Computed values

the study of a defect in HSE06 (on r2SCAN's structures) run on scheelite CaWO₄, lanthanum atom occupying a calcium lattice site (LaCa) finished: dopant donor ionisation energy from the conduction-band edge calculated with HSE06 = 0.75 eV, HSE06-calculated depth ΔE of the deepest defect level from the closer of Ec and Ev = 0.75 eV